{"formula": "Te2SeO7", "sg": "#31", "case": "temperature: 300 K", "xc": "r2SCAN+rVV10", "lattice thermal conductivity (a) [W/(m K)]": 1.3, "lattice thermal conductivity (b) [W/(m K)]": 1.3, "lattice thermal conductivity (c) [W/(m K)]": 2.3}